Computed values

Compound & Symmetry & System & Functional & Remark & Result \\
\hline
Hf3CoNi2Al3 & P-62m, hexagonal & - & r2SCAN & - & Hf 5d orbital occupancy per atom 3.1; normalized first moment of the occupied Hf 5d projected density of states about EF -2.48 eV; Co 3d orbital occupancy per atom 8.1; normalized first moment of the occupied Co 3d projected density of states about EF -1.61 eV; Ni 3d orbital occupancy per atom 8.8; normalized first moment of the occupied Ni 3d projected density of states about EF -2.45 eV \\
C6H14N4O2 & C2/c, monoclinic & - & r2SCAN+rVV10 & - & N 2p orbital occupancy per atom 4.0; DOS-weighted average of E − E_VBM over occupied N 2p states -5.02 eV \\
Be3HgS4 & P-43m, cubic & - & HSE06+BSE & - & real part of the complex refractive index at 589 nm with excitonic effects 2.650 \\
LaSc2Ga3 & P4/mmm, tetragonal & - & r2SCAN & - & V/N 21.1 Å³/atom \\
NbCoRuGa & F-43m, cubic & - & r2SCAN & - & imaginary part of the interband dielectric function at 0.5 eV 33; imaginary part of the interband dielectric function at 0.75 eV 19; imaginary part of the interband dielectric function at 1 eV 14; imaginary part of the interband dielectric function at 1.25 eV 21; imaginary part of the interband dielectric function at 1.5 eV 22; imaginary part of the interband dielectric function at 2 eV 16 \\
D019 Fe3Ge & P63/mmc & +2.4% uniaxial strain along [0001] & PET-OMat-S (machine-learned potential) & - & strain energy 4.501 meV/atom; uniaxial stress (tension positive) 4.969 GPa \\
LaMg2NbN4 & Pmn21, orthorhombic & - & r2SCAN with HSE06 band edges & - & p-type doping limit above the VBM 1.28 eV; n-type doping limit (E_CBM − EF) 0.38 eV \\
LaCu3Si & Cmcm, orthorhombic & - & r2SCAN & - & nearest-neighbour Cu–Si distance 2.36 Å; nearest-neighbour La–Si distance 3.18 Å \\
HfNbPd4 & Pmmm, orthorhombic & on the lattice of TaNbPd4 & HSE06 & - & theoretical band gap 0.00 eV \\
ordered Hf0.75Zr0.25S2 & P2/m, monoclinic & - & HSE06+D3 & - & theoretical band gap 1.79 eV \\
Na2PdH2F8 & C2/m, monoclinic & - & r2SCAN & - & electron effective mass along the b axis 6.8 mₑ; electron mass 14° off the ab-plane normal 8.4 mₑ; electron effective mass along a direction 14° from [100] 13 mₑ \\
CoRuCuAl2 & P4mm, tetragonal & +5.4% shear strain between [001] and [100] & SCAN+rVV10 & - & D(E) averaged from about 0.2 eV below to about 0.2 eV above EF 0.652 states/eV per atom \\
Zr2InN & P63/mmc & -0.75% biaxial strain in the (0001) plane & PET-OMat-S (machine-learned potential) & - & lowest zone-center optical phonon frequency (negative if imaginary) 61.05 cm⁻¹ \\
amorphous TeO2 & - & Ge on Te's site & HSE06 & this method failed its lab check; a learned potential made the glass; the carrier often lies away from the defect & standard deviation over sites of the +1/0 transition level above the valence band edge 0.18 eV; standard deviation over sites of the 0/-1 transition level above the valence band edge 0.19 eV; standard deviation over sites of the -1/-2 transition level above the valence band edge 0.26 eV; standard deviation over sites of the 0/-2 transition level above the valence band edge 0.17 eV \\
Ag5BiS5 & C2/m & - & r2SCAN & - & spectral reflectance R(λ) at 450 nm 30 %; spectral reflectance R(λ) at 550 nm 30 %; spectral reflectance R(λ) at 633 nm 24 %; spectral reflectance R(λ) at 650 nm 24 % \\
RhIr2Pt & P4mm, tetragonal & - & r2SCAN & - & Drude plasma frequency 7.71 eV; RMS Fermi velocity 5.72 ×10⁵ m/s; ρλ 4.98 ×10⁻¹⁶ Ω m²; lowest plasma frequency ωp 6.70 eV; largest principal plasma frequency 8.17 eV; ρλ product along the best axis 4.38 ×10⁻¹⁶ Ω m² \\
Sr2PtAl & R3m, rhombohedral & +2.4% biaxial strain in the (0001) plane, other dimensions held & TPSS & - & D(E) averaged from about 0.2 eV below to about 0.2 eV above EF 0.855 states/eV per atom; mean Fermi speed 4.209 10⁵ m/s \\
CaIn2P2 & P63/mmc, hexagonal & phosphorus vacancy & r2SCAN with HSE06 band edges & - & charge-state transition level (+1/0) referenced to the VBM 0.24 eV; charge-state transition level (+1/0) under the CBM 0.88 eV; charge-state transition level (0/−1) referenced to the VBM 0.43 eV; charge-state transition level (0/−1) under the CBM 0.69 eV; charge-state transition level (−1/−2) referenced to the VBM 0.91 eV; charge-state transition level (−1/−2) under the CBM 0.21 eV \\
GaS2 & Aea2, orthorhombic & - & r2SCAN+rVV10 & - & E_form -0.59 eV/atom \\
Pa4H15 & I-43d, cubic & - & r2SCAN & - & magnetization 0.34 T; spin polarization at EF 100 % \\
orthorhombic TaB(001)/orthorhombic BaB2Se6(001) contact & - & - & r2SCAN+rVV10 with HSE06 band edges & this method failed a lab check: a barrier's change between two metals on one substrate & Schottky barrier Φn 0.97 eV; Schottky barrier Φp 1.62 eV \\
Ti2Ta & P6/mmm & - & r2SCAN & - & Ti 3d orbital occupancy per atom 2.9; normalized first moment of the occupied Ti 3d projected density of states about EF -1.45 eV; Ta 5d orbital occupancy per atom 4.1; normalized first moment of the occupied Ta 5d projected density of states about EF -1.84 eV \\
Y6Pt2Te3Se & C2/m & - & r2SCAN+rVV10 & - & imaginary part of the interband dielectric function at 3 eV 8.9; imaginary part of the interband dielectric function at 5 eV 8.9 \\
CaP2S6 & C2/c, monoclinic & at 600 K & r2SCAN & - & lattice thermal conductivity along the a axis within a single 100 nm grain 0.56 W/(m·K); lattice thermal conductivity along the b axis within a single 100 nm grain 0.55 W/(m·K); grain-interior phonon thermal conductivity parallel to c at 100 nm grain size 0.98 W/(m·K) \\